Computed values

Q: What does r2SCAN+U give for Na₂FeSnP₃O₁₂ (C2)?
A: The energy above hull is 2 meV/atom, the density is 3.50 g/cm³ and the formation energy with spin-orbit coupling is -2.354 eV/atom.

Q: What does r2SCAN+U give for NpIn₂RbCl₆ (R3)?
A: The energy above hull is 60 meV/atom and the density is 3.57 g/cm³.

Q: What does r2SCAN+rVV10 give for Bi₂MgCaSr (Cmc2₁)?
A: The energy above hull is 0.0 meV/atom, the cohesive energy is 3.18 eV/atom, the density is 5.81 g/cm³ and the formation energy with spin-orbit coupling is -0.938 eV/atom.

Task: estimate the r2SCAN+rVV10 result for CeLiCl₅ (C2/c).
Answer: energy above hull 73 meV/atom, cohesive energy 3.96 eV/atom and density 2.65 g/cm³

Q: What does r2SCAN+rVV10 give for C₁₂H₇Br₃O (P1̄)?
A: The energy above hull is 254 meV/atom, the cohesive energy is 5.05 eV/atom and the density is 2.28 g/cm³.

Task: estimate the r2SCAN result for ScCuRaS₃ (Cmcm).
Answer: energy above hull 0.0 meV/atom, cohesive energy 4.89 eV/atom, density 5.37 g/cm³ and formation energy with spin-orbit coupling -1.844 eV/atom

Q: What does r2SCAN give for Tl₂Al₂O₉P₂ (P1̄)?
A: The energy above hull is 18 meV/atom, the cohesive energy is 5.40 eV/atom, the density is 4.82 g/cm³ and the formation energy with spin-orbit coupling is -2.460 eV/atom.

Q: What does r2SCAN+rVV10 give for AuTl₂AsS₄ (P2₁/m)?
A: The energy above hull is 3 meV/atom, the cohesive energy is 3.28 eV/atom, the density is 6.64 g/cm³ and the formation energy with spin-orbit coupling is -0.247 eV/atom.

Task: estimate the r2SCAN+rVV10 result for C13H14N2O5S (P-1).
Answer: energy above hull 199 meV/atom, cohesive energy 4.90 eV/atom and density 1.53 g/cm³

Task: estimate the r2SCAN result for Na2SrPbF6 (R3).
Answer: energy above hull 58 meV/atom, cohesive energy 4.37 eV/atom, density 4.83 g/cm³ and formation energy with spin-orbit coupling -3.126 eV/atom

Q: What does r2SCAN give for KV2AsO8 (C2/m)?
A: The energy above hull is 3 meV/atom, the cohesive energy is 5.14 eV/atom and the density is 3.25 g/cm³.

Task: estimate the r2SCAN+rVV10 result for GdI₄ (C2/m).
Answer: energy above hull 71 meV/atom, cohesive energy 3.22 eV/atom, density 4.35 g/cm³ and formation energy with spin-orbit coupling -1.190 eV/atom

Q: What does r2SCAN+U give for PuBaO₃ (Pnma)?
A: The energy above hull is 0.0 meV/atom and the density is 8.43 g/cm³.
Measurements on PuBaO3 (perovskite type) find a density of 8.385 g/cm³ (X-ray cell volume).

Task: estimate the r2SCAN+U result for Rb3Cu2CoF9 (Cm).
Answer: energy above hull 18 meV/atom and density 4.87 g/cm³

Task: estimate the r2SCAN result for Sc₅CuSe₈ (F4̄3m).
Answer: energy above hull 49 meV/atom, cohesive energy 4.89 eV/atom and density 4.48 g/cm³

Q: What does r2SCAN+rVV10 give for C₅H₁₀N₂O (Cc)?
A: The energy above hull is 93 meV/atom, the cohesive energy is 4.42 eV/atom and the density is 1.23 g/cm³.